First-principles data

Formula	Symmetry	Method	Volume of the unit cell [Å³]	Number of atoms in the cell
orthorhombic AgCuNa4Sb2	Amm2	r2SCAN+rVV10	793.0	32